DFT results

| Compound | Symmetry | Method | Remark | Energy of H2's fragments side by side in r2SCAN [eV] |
|---|---|---|---|---|
| Hf2N2Ni (110) surface | I4/mmm | DFT-r2SCAN | on (110), next to Hf and Ni | -0.83 |